DFT results

MgTe (Fm-3m) / r2SCAN meta-GGA / linear CTE α<sub>avg</sub> (300 K): 19.48 10⁻⁶/K / mean Gruneisen parameter ⟨γ⟩ (300 K): 1.948 / heat capacity at room temperature under constant pressure: 49.68 J/(mol K) / S_298.15: 78.90 J/(mol K); vs lab value: MgTe (hexagonal, P63mc): standard entropy 74.5 J/(mol K) (298 K)
Sc<sub>3</sub>BSn (Pm-3m) / PET-OMAD-S (machine-learned potential) / linear CTE α<sub>avg</sub> (300 K): 8.477 10⁻⁶/K / mean Gruneisen parameter ⟨γ⟩ (300 K): 1.151 / heat capacity at room temperature under constant pressure: 109.95 J/(mol K) / S_298.15: 138.85 J/(mol K)